Crystal & Symmetry & Method & Result \\
\hline
cubic InMgLa₂ & Fm-3m & r2SCAN meta-GGA & unit-cell volume (16 atoms) 497.4 Å³ \\
cubic Cs₂LiCoC₆N₆ & Fm-3m & r2SCAN meta-GGA & unit-cell volume 1146 Å³; number of formula units Z 4 \\
trigonal InMg₂Sb₂ & P-3m1 & r2SCAN+rVV10 & unit-cell volume (Z = 1) 138.1 Å³ \\
orthorhombic Mn₂CoBr₆ & Pnnm & r2SCAN+U & unit-cell volume 472.7 Å³; number of formula units Z 2 \\
trigonal NiPTe & P3m1 & r2SCAN+rVV10 & unit-cell volume (Z = 1) 54.19 Å³; volume per atom 18.06 Å³ \\
monoclinic CuAlS₂O₈ & C2/m & r2SCAN meta-GGA & unit-cell volume 300.0 Å³; number of atoms in the cell 24 \\
delafossite AgInO2 & R-3m & DFT (PBEsol) & unit-cell volume (hexagonal axes) 175.9 Å³; number of formula units Z 3 \\
cubic Ti₄H₃F₅ & P-43m & DFT (PBEsol) & unit-cell volume (Z = 1) 114.3 Å³; volume per atom 9.524 Å³ \\
MgSnO2 & P4/nmm & PBE+D3(BJ) & unit-cell volume 115.6 Å³; number of formula units Z 2; volume per atom 14.45 Å³ \\
tetragonal GaAlCo₂ & P4/mmm & PET-OMat-S (machine-learned potential) & unit-cell volume (4 atoms) 47.06 Å³ \\
orthorhombic GeSi₄C₅ & Imm2 & DFT (PBE) & unit-cell volume 217.9 Å³; number of formula units Z 2 \\
Cr4Mn3As3 & I4/mmm & DFT (PBE) & unit-cell volume (Z = 2) 271.6 Å³ \\